GeSi7C8 (P3m1)
functional: SevenNet-0 (machine-learned potential)
unit cell volume: 171.4 Å³
number of formula units Z: 1

orthorhombic Y6B7F6 (Amm2)
functional: r2SCAN+rVV10
conventional cell volume: 505.0 Å³
number of formula units Z: 2

monoclinic La4Ir2Pd (C2/m)
functional: r2SCAN
conventional cell volume (14 atoms): 412.7 Å³

Cd2ZnSeTe2 (Cmc21)
functional: Stillinger-Weber (force field)
unit cell volume: 716.1 Å³
number of atoms in the cell: 24